Computed values

We ran r2SCAN on the (001) face of orthorhombic ytterbium copper germanide Yb$_{3}$Cu$_{4}$Ge$_{4}$ (space group Immm) (terminated by YbGe$_{2}$ over Yb and, on the other side, terminated by Yb over 2 Cu) and found that its average surface energy is 1.28 J m⁻² and its average of the principal surface stresses (mean of both faces, tension positive) is 0.6 N/m.